DFT results

Q: What does r2SCAN meta-GGA give for monoclinic B3Ni4 (space group #15)?
A: The real part ε_1 of the complex permittivity for 633 nm light is 0.80 and the imaginary part of the dielectric constant at a wavelength of 633 nm is 22.

Q: What does r2SCAN+rVV10 give for rhombohedral As2GaRb5 (space group #166)?
A: The electronic DOS at the Fermi energy is 0.34 per eV per atom.

Task: estimate the r2SCAN meta-GGA result for zircon-type LuVO4 (space group I41/amd).
Answer: density ρ 6.30 g/cc, signed distance to the hull of all other phases (positive above) -195 meV per atom and cohesion energy 6.64 eV per atom
When it is measured, the density is 6.266 g/cm³ (zircon-type, single crystal, 296 K, X-ray density, single-crystal X-ray diffraction).

Task: estimate the HSE06+SOC result for electrons in CaB2S3O13 (space group P21/m).
Answer: (S²σ/τ)_max at T = 600 K 10 ×10¹⁰ W/(m K² s) and (S²σ/τ)_max at T = 900 K 16 ×10¹⁰ W/(m K² s)

Task: estimate the r2SCAN meta-GGA result for monoclinic Ag2Al3Ba (space group #12).
Answer: mean Bader effective charge Q_B of Ba 1.22 e, mean Bader effective charge Q_B of Ag -1.66 e and mean Bader effective charge Q_B of Al 0.70 e

Task: estimate the r2SCAN+SOC result for cubic Fe4TiV (space group #216).
Answer: m_orb(Ti) for M ∥ a -0.031 Bohr magnetons, m_orb(V) for M ∥ a -0.056 Bohr magnetons and m_orb(Fe) for M ∥ a 0.046 Bohr magnetons

Q: What does HSE06+SOC give for conduction electrons in tetragonal CaCu2F8 (space group #97)?
A: The thermoelectric power (TEP) at 300 K with doping of 1e+18 per cubic centimetre is -723 uV/K, the thermoelectric power (TEP) at 300 K with doping of 1e+19 per cubic centimetre is -524 uV/K, the thermoelectric power (TEP) at 300 K with doping of 1e+20 per cubic centimetre is -328 uV/K and the thermoelectric power (TEP) at 300 K with doping of 1e+21 per cubic centimetre is -142 uV/K.

Q: What does r2SCAN meta-GGA give for trigonal F6GaIn (space group #163)?
A: The average volume per atom is 12.6 Å3/atom.

Task: estimate the r2SCAN meta-GGA result for orthorhombic Ba2PtZn (space group #38).
Answer: bare plasma frequency ω_pl 3.05 eV, v_F,rms 4.24 ×10⁵ m/s, interconnect figure of merit ρλ 23.8 ×10⁻¹⁶ Ω m², smallest principal plasma frequency 2.50 eV, max. plasma freq. 3.48 eV and ρλ product along the best axis 20.6 ×10⁻¹⁶ Ω m²

Q: What does r2SCAN shifted to the HSE06 gap+SOC give for tetragonal AlBiGaSe4 (space group #126)?
A: The calculated excess of the optical onset over the energy gap is 0.19 eV, the energy at which direct absorption first reaches 10 per micrometre is 2.34 eV, the α_direct at λ = 589 nm is 0.00 per μm and the photovoltaic efficiency limit of a 0.5 μm film from direct optical transitions is 15.0 %.

Task: estimate the r2SCAN shifted to the HSE06 gap result for double perovskite neodymium magnesium titanate.
Answer: static refractive index n(0) 2.09, high-frequency dielectric constant ε_∞ 4.36, RI at 589 nm 2.13, optical anisotropy Δn in the long-wavelength limit 0.035, 589 nm birefringence 0.038 and Abbe number (ν_d) 34

Task: estimate the r2SCAN+rVV10 result for monoclinic EuK2P2S7 (space group #5).
Answer: sulfur 3p occupation number per atom 4.6 and E_F-referenced center of mass of the occupied S 3p partial DOS -2.17 eV

Task: estimate the r2SCAN+rVV10 result for monoclinic GdP2Se6Tl (space group #4).
Answer: magnitude of the Gd spin magnetic moment with spin-orbit coupling 7.00 Bohr magnetons and total m_s (with SOC) 6.98 μB per formula unit

Task: estimate the r2SCAN+SOC result for rhombohedral O6RhSr3 (space group #148).
Answer: magneto-crystalline anisotropy energy density K_MCA 0.62 MJ/m³ and magnetocrystalline anisotropy (MCA) 0.61 meV per magnetic atom

Task: estimate the r2SCAN+rVV10 result for rhombohedral Cs6O6Pa (space group #148).
Answer: oxygen 2p occupation number per atom 5.0 and E_F-referenced center of mass of the occupied O 2p partial DOS -1.25 eV

Q: What does HSE06 hybrid DFT give for Cd5(BO3)3F (space group Cm)?
A: The high-frequency dielectric constant ε_∞ is 3.24, the refr. index is 1.80, the refractive index anisotropy (Δn) is 0.064, the normal-incidence reflectivity from ε_∞ is 0.082 and the electronic contribution to the polarizability is 22.0 Å³ per formula unit.

Q: What does DFT (PBEsol) give for cubic NiTe2 (nickel ditelluride) (space group #205) (in the PdTe2 lattice)?
A: The G_VRH is 24.07 GPa, the Young's modulus (Voigt–Reuss–Hill average) is 61.53 GPa, the elastic tensor component C11 is 77.49 GPa, the elastic tensor component C12 is 30.55 GPa, the elastic tensor component C44 is 24.48 GPa and the ν_VRH is 0.278.

Task: estimate the r2SCAN meta-GGA result for cubic Mn3MoN4 (space group #215).
Answer: net magnetization μ₀M with unconstrained spin directions 0.00 T and stabilization energy of the lowest collinear or noncollinear state relative to the ferromagnet 430 meV per magnetic atom

Q: What does r2SCAN+SOC give for holes in Hf(CN2)2 (space group Pbcn)?
A: The thermoelectric power (TEP) at 900 K with doping of 1e+18 per cubic centimetre is 722 uV/K, the thermoelectric power (TEP) at 900 K with doping of 1e+19 per cubic centimetre is 524 uV/K, the thermoelectric power (TEP) at 900 K with doping of 1e+20 per cubic centimetre is 328 uV/K and the thermoelectric power (TEP) at 900 K with doping of 1e+21 per cubic centimetre is 142 uV/K.

Q: What does r2SCAN meta-GGA give for tetragonal AgCCoY2 (space group #123)?
A: The absorption cross section per unit volume of a small sphere in water from 400 to 700 nm is 17 μm²/μm³ and the absorption cross section per unit volume of a small sphere in water from 700 to 1350 nm is 9.2 μm²/μm³.

Task: estimate the r2SCAN with HSE06 band edges result for a substitutional Sb impurity at the Sn site in langasite-type Ga5La3O14Sn (remark: By its imaginary polar vibration the perfect crystal would distort at 0 K, and these numbers are for the undistorted form).
Answer: no. of unpaired electrons for defect charge +1 0.00, no. of unpaired electrons for defect charge 0 1 and no. of unpaired electrons for defect charge -1 0.00

Q: What does r2SCAN meta-GGA give for orthorhombic Al6CuNi5 (space group #65)?
A: The formation energy per atom is -0.61 eV per atom.

Q: What does r2SCAN meta-GGA give for orthorhombic Al5CuPd6 (space group #71)?
A: The V_zz(Cu) is -0.23 ×10²¹ V/m², the EFG asymmetry (Cu) is 0.59, the magnitude of the Cu quadrupole coupling constant is 1.21 MHz and the frequency of the uppermost Cu NQR line is 0.637 MHz.

Task: estimate the r2SCAN+rVV10 with HSE06 band edges result for monolayer SnS on Ca2N (remark: the sheet didn't stay whole; this method failed a lab check: a barrier's change between two contacts, against spectra).
Answer: E_c − E_F at the interface 0.899 eV and E_F − E_v at the interface 1.239 eV